DFT results

## MgNi2P (space group Pnma)
r2SCAN results
r²SCAN adhesion energy per unit area on copper (111): 2.28 J/m2
r²SCAN-calculated excess energy per unit area of the interface with Cu(111): 0.77 J/m2
adhesion-to-cohesion ratio for contact with copper (111) at the r²SCAN level: 0.727